Q: What does r2SCAN give for rhombohedral Ca2O6SbY [No. 148] (T = 300 K)?
A: The lattice thermal conductivity is 4.1 W/(m·K), the phonon thermal conductivity of the isotopically pure crystal is 4.1 W/(m·K), the polycrystalline lattice thermal conductivity (100 nm grain size) is 3.0 W/(m·K), the lattice contribution to the thermal diffusivity is 1.7 mm²/s, the volumetric specific heat at constant volume is 2.45 MJ/(m³ K) and the mode-heat-capacity-weighted average anharmonic linewidth as a percentage of frequency is 3.8.